Compound & Symmetry & Theory & Remark & Total spin moment [μB/formula unit] \\
\hline
triclinic lithium bicarbonate (LiHCO3) & P-1 & r²SCAN+rVV10 & - & 0.00 \\
trigonal Co3PdMn2 & P3m1 & r²SCAN & another spin order may be lower & 9.62 \\
tetragonal tantalum tetratelluride (TaTe4) & P4/mcc & GGA-PBEsol & - & 0.00 \\
triclinic TiAlBr2Cl4 & P-1 & HSE & another spin order may be lower & 1.00 \\
rhombohedral MnCu3P2 & R-3m & r²SCAN & - & 0.00 \\
YMoAlC & C2/m & r²SCAN & - & 0.00 \\
güggenite (Cu2MgO3) & - & r²SCAN+U & - & 0.00 \\
monoclinic ZrTi3O8 & P2/c & r²SCAN & - & 0.00 \\